First-principles data

| compound | space group | case | method | result |
|---|---|---|---|---|
| Bi2Ir2Y7 | No. 44 | - | r²SCAN | net moment 0.17 μB/atom |
| Ni7Er3B2 | No. 194 | - | r²SCAN | resistivity times mean free path along worst axis 23.3 ×10⁻¹⁶ Ω m² |
| CeK2Sb2S6 | No. 12 | - | r2SCAN+rVV10 | nearest neighbours (Ce–S) 2.71 Å; nearest neighbours (Sb–S) 2.71 Å; nearest neighbours (K–S) 3.18 Å |
| La2Co2Sn2C | C2/m | - | r²SCAN | volume 20.7 Å³/atom |
| BeCd2SeTe2 | No. 44 | - | PBEsol | energy of formation -0.38 eV/atom |
| AuRaSeF | No. 129 | -1% biaxial strain in the (110) plane | PBEsol | lowest optical phonon at the zone centre (negative if imaginary) -57.02 cm⁻¹ |
| KTP-type KSnO5P | - | point defect N_{O}, site 4a at 0.01 0.49 0.42, in the growth that favours it most | r2SCAN with HSE06 band edges | formation energy with Fermi level in mid gap 2.96 eV |
| FeAsTe | No. 14 | - | r2SCAN shifted to the HSE06 gap | calculated onset above band gap 0.17 eV; onset of direct absorption at 10 per μm 1.86 eV; direct absorption at 589 nm 16 per μm; efficiency of an ideal solar cell 0.5 μm thick by direct absorption 26.5 % |